DFT results

1. La2RuC (space group R-3m, no. 166): r2SCAN meta-GGA total magnetic moment per formula unit 0.67 μB
2. Hg4SbTe3 (space group P-43m, no. 215): r2SCAN+rVV10 total magnetic moment per formula unit 0.00 μB
3. Si2(CN2)N2 (space group Aea2, no. 41): r2SCAN meta-GGA total magnetic moment per formula unit 0.00 μB
4. Y3Pd2In3 (space group P-62m, no. 189): r2SCAN meta-GGA total magnetic moment per formula unit 0.00 μB
5. MnZn6 (space group Fm-3m, no. 225): r2SCAN meta-GGA total magnetic moment per formula unit 0.00 μB
6. Fe5Pb (space group P-3m1, no. 164): DFT (PBEsol) (remark: another spin order may be lower) total magnetic moment per formula unit 11.65 μB
7. EuGe (space group P21/c): DFT (PBE) total magnetic moment per formula unit 7.0 μB
8. CoPt2Ni9 (space group P-3m1, no. 164): SOGGA11 (remark: another spin order may be lower) total magnetic moment per formula unit 7.93 μB
9. Fe2MnPd (space group Fm-3m, no. 225): vdW-DF-cx total magnetic moment per formula unit 7.96 μB
10. FePd3 (space group I4/mmm, no. 139): DFT (PBEsol) total magnetic moment per formula unit 4.02 μB
11. U2O2Cl5 (space group Cmmm, no. 65): DFT (PBEsol) (remark: other calculations of this phase find no net moment) total magnetic moment per formula unit 3.00 μB
12. InCl3 (space group C2/m, no. 12): r2SCAN+rVV10 total magnetic moment per formula unit 0.00 μB